Simulation summary

Compound, Space group, System, Functional, Polycrystalline longitudinal elastic wave velocity v_l [km/s], Transverse acoustic velocity v_T in polycrystalline form [km/s], Debye temperature derived from elastic moduli [K], experimental value
cubic Pt, Fm-3m, -, EAM (force field), 3.776, 1.444, 194.7, "longitudinal speed of sound 4.15 km/s, transverse speed of sound 1730 m/s (293 K), Debye temperature 225 K (fcc, 298 K)"
zinc-blende CdTe, F-43m, +1% biaxial strain in the (001) plane, GGA-PBEsol, 3.191, 1.560, 160.4, "unstrained CdTe (F-43m): longitudinal speed of sound 3.08 km/s, Debye temperature 158 K; unstrained CdTe (zincblende, F-43m): transverse speed of sound 1.7 km/s (300 K)"
monteponite (CdO), -, -, GGA-PBEsol, 5.089, 2.450, 348.5, Debye temperature 415 K (cubic)
trigonal Ag2IrY3, P-3m1, -, GGA-PBEsol, 4.078, 2.040, 245.0, -